First-principles data

Task: estimate the hybrid DFT (HSE06) result for Ga2GeSe in I-42d, No. 122 (pressurized to 8 GPa).
Answer: computed band gap 1.80 eV

Task: estimate the vdW-DF-C09 result for a thin (010)-oriented layer of copper germanium telluride (approx. thickness 13 Å, S instead of the outermost Te).
Answer: computed band gap 0.00 eV

Q: What does hybrid DFT (HSE06) give for RbTlCl2 in P4/mmm, No. 123?
A: The computed band gap is 3.00 eV.

Q: What does hybrid DFT (HSE06) give for BaCaSn in P63mc, No. 186?
A: The computed band gap is 0.19 eV.